Computed values

Q: What does r²SCAN give for AuAg7Si2O8 [P1]?
A: The volume of the unit cell is 263.5 Å³ and the number of formula units Z is 1.

Q: What does r²SCAN give for InSc2O [R-3m]?
A: The volume of the unit cell (hexagonal axes) is 202.2 Å³ and the number of formula units Z is 3.

Q: What does vdW-DF2 give for PbCd3S3Se [P4/mmm]?
A: The volume of the unit cell is 202.8 Å³ and the number of atoms in the cell is 8.

Q: What does PW91 give for SnGe3O8 [C2]?
A: The volume of the unit cell is 362.2 Å³, the number of formula units Z is 2 and the volume per atom is 15.09 Å³.